formula	symmetry	theory	result
Al₄AuMgGe₂	R3̄m, No. 166	r²SCAN	shear modulus 40.0 GPa; modulus of elasticity 102 GPa; ν 0.28; calculated density 5.14 g/cm^3; hydrostatic bulk modulus 77.5 GPa; universal anisotropy factor AU 0.52
SnGaPd₄Sc₂	R3̄m, No. 166	r²SCAN	shear modulus 31.9 GPa; modulus of elasticity 88.9 GPa; ν 0.39; calculated density 8.75 g/cm^3; hydrostatic bulk modulus 138 GPa; universal anisotropy factor AU 2.6
SnPtBa	P2₁3, No. 198	r²SCAN	shear modulus 17.7 GPa; modulus of elasticity 48.0 GPa; ν 0.36; calculated density 8.20 g/cm^3; hydrostatic bulk modulus 57.4 GPa; universal anisotropy factor AU 0.05
ZnZr₂N	P6₃/mmc, No. 194	r²SCAN	shear modulus 81.1 GPa; modulus of elasticity 203 GPa; ν 0.25; calculated density 6.67 g/cm^3; hydrostatic bulk modulus 136 GPa; universal anisotropy factor AU 0.14
Rh₄Ca₃Ge₄	I4̄3m, No. 217	r²SCAN	shear modulus 41.2 GPa; modulus of elasticity 110 GPa; ν 0.34; calculated density 6.32 g/cm^3; hydrostatic bulk modulus 112 GPa; universal anisotropy factor AU 0.04
Sn₃Ti₅	P6₃/mcm, No. 193	r²SCAN	shear modulus 54 GPa; modulus of elasticity 139 GPa
kanonaite (AlMnSiO₅)	-	r2SCAN+U	shear modulus 75.3 GPa; modulus of elasticity 191 GPa; ν 0.27; calculated density 3.43 g/cm^3; hydrostatic bulk modulus 132 GPa; universal anisotropy factor AU 0.41
Sc20Si12C	P2/m	r²SCAN	shear modulus 76.4 GPa; modulus of elasticity 180 GPa; ν 0.18; calculated density 3.28 g/cm^3; hydrostatic bulk modulus 90.8 GPa; universal anisotropy factor AU 0.13
Ti4VZn5	Pmmm	r²SCAN	shear modulus 67.4 GPa; modulus of elasticity 169 GPa; ν 0.26; calculated density 6.28 g/cm^3; hydrostatic bulk modulus 115 GPa; universal anisotropy factor AU 1.3
BaMg2(BO3)2	P-1	r²SCAN	shear modulus 23.0 GPa; modulus of elasticity 62.1 GPa; ν 0.35; calculated density 3.35 g/cm^3; hydrostatic bulk modulus 57.1 GPa; universal anisotropy factor AU 4.3
Al₃CuRu₂	Cmmm, No. 65	r²SCAN	shear modulus 109 GPa; modulus of elasticity 274 GPa
CuIr₅Y₆	Immm, No. 71	r²SCAN	shear modulus 47.0 GPa; modulus of elasticity 126 GPa; ν 0.34; calculated density 10.8 g/cm^3; hydrostatic bulk modulus 127 GPa; universal anisotropy factor AU 0.13
Sn₃Pt₂PdLaCa₂	Amm2, No. 38	r²SCAN	shear modulus 39.2 GPa; modulus of elasticity 102 GPa; ν 0.31; calculated density 8.69 g/cm^3; hydrostatic bulk modulus 87.5 GPa; universal anisotropy factor AU 0.12
AlCoV	Cmcm, No. 63	r²SCAN	shear modulus 115 GPa; modulus of elasticity 283 GPa; ν 0.23; calculated density 6.27 g/cm^3; hydrostatic bulk modulus 174 GPa; universal anisotropy factor AU 0.15
CaNa₆Cl₈	Fm3̄m, No. 225	r²SCAN	shear modulus 14.1 GPa; modulus of elasticity 34.9 GPa; ν 0.24; calculated density 2.14 g/cm^3; hydrostatic bulk modulus 22.2 GPa; universal anisotropy factor AU 0.17
GaGeS₃	C2/m, No. 12	r2SCAN+rVV10	shear modulus 15.8 GPa; modulus of elasticity 39.3 GPa; ν 0.25; calculated density 3.65 g/cm^3; hydrostatic bulk modulus 20.0 GPa; universal anisotropy factor AU 3.8
SnZnHgTe₄	I4̄, No. 82	r2SCAN+rVV10	shear modulus 16 GPa; modulus of elasticity 40 GPa
Sn₂PtHf₆	P6̄2m, No. 189	r²SCAN	shear modulus 63.9 GPa; modulus of elasticity 165 GPa; ν 0.29; calculated density 13 g/cm^3; hydrostatic bulk modulus 132 GPa; universal anisotropy factor AU 0.72
Ag2CuCoO4	P2/m	r2SCAN+U	shear modulus 50.0 GPa; modulus of elasticity 137 GPa; ν 0.37; calculated density 7.40 g/cm^3; hydrostatic bulk modulus 165 GPa; universal anisotropy factor AU 6.1
TaZr₃N₂	P4/nmm, No. 129	r²SCAN	shear modulus 98 GPa; modulus of elasticity 252 GPa
Tc2Si	I4/mmm	r²SCAN	shear modulus 152 GPa; modulus of elasticity 389 GPa
Na2Sb2(C2O4)F6	C2/c	r²SCAN	shear modulus 15.5 GPa; modulus of elasticity 39.3 GPa; ν 0.27; calculated density 3.68 g/cm^3; hydrostatic bulk modulus 25.2 GPa; universal anisotropy factor AU 1.8
Ti₅S₂	C2/c, No. 15	r²SCAN	shear modulus 60 GPa; modulus of elasticity 158 GPa
Zn₉Sc₂Ca	R3̄m, No. 166	r²SCAN	shear modulus 51.8 GPa; modulus of elasticity 128 GPa; ν 0.24; calculated density 5.94 g/cm^3; hydrostatic bulk modulus 82.3 GPa; universal anisotropy factor AU 0.03